Simulation summary

[GGA-PBEsol] monoclinic Ru2Hf2C3 (C2/m): conventional cell volume = 171.4 Å³, number of atoms in the cell = 14, volume per atom = 12.25 Å³
[r²SCAN+SOC] hexagonal Ti6AgAl (P-6m2): volume of the unit cell = 134.4 Å³, number of formula units Z = 1